Task: estimate the SCAN+rVV10 result for trigonal AlGeP [P3m1, No. 156].
Answer: unit cell volume (Z = 2) 126.8 Å³

Task: estimate the r2SCAN+rVV10 result for trigonal Ba2IO6H3 [P31m, No. 157].
Answer: volume of the conventional unit cell (12 atoms) 163.0 Å³

Task: estimate the PET-OMAD-S (machine-learned potential) result for trigonal In2NP [P3m1, No. 156].
Answer: unit cell volume 241.8 Å³ and number of atoms in the cell 12

Q: What does PBEsol give for tetragonal Bi2Sr3BaS [I4mm, No. 107]?
A: The unit cell volume is 529.1 Å³ and the number of atoms in the cell is 14.

Task: estimate the PBEsol result for trigonal BiSnCu2 [P3m1, No. 156].
Answer: unit cell volume 313.8 Å³ and number of formula units Z 4

Task: estimate the PET-OMat-S (machine-learned potential) result for monoclinic AlGa2Sb3 [Pm, No. 6].
Answer: volume of the unit cell (Z = 2) 361.1 Å³

Q: What does r2SCAN give for hexagonal KPF6 [P63/m, No. 176]?
A: The unit-cell volume is 223.0 Å³, the number of formula units Z is 2 and the volume per atom is 13.94 Å³.

Q: What does PBEsol+D3(BJ) give for rhombohedral InSbSTe2 [R3m, No. 160]?
A: The unit cell volume (hexagonal axes) is 392.6 Å³, the number of atoms in the cell is 15 and the volume per atom is 26.17 Å³.

Q: What does LDA give for tetragonal NaInO [P4/mmm, No. 123]?
A: The unit cell volume is 47.46 Å³ and the number of atoms in the cell is 3.

Task: estimate the PBEsol result for Co2PtNi9 [P4/mmm].
Answer: unit cell volume 129.8 Å³ and number of formula units Z 1

Q: What does r2SCAN give for LuPd2Au [I-4m2]?
A: The volume of the unit cell is 138.7 Å³ and the number of formula units Z is 2.

Task: estimate the r2SCAN result for hexagonal HfN [P-62m, No. 189].
Answer: unit-cell volume 75.79 Å³, number of formula units Z 3 and volume per atom 12.63 Å³